Calculated properties

[r²SCAN] Pb3GeO5 (space group P2_1): unit cell volume = 310.3 Å³, number of formula units Z = 2